Calculated properties

trigonal Mg7Zn4GeO12 [P3m1]
functional: r2SCANh
net magnetic moment: 0.00 μB/formula unit